Calculated properties

EAM (force field) gives Zr$_2$PtNi (space group P4/mmm) (remark: doubtful: it relaxed to a cell whose proportions differ from the given one's by over 8%) a cell volume V (Z = 1) of 70.92 Å³.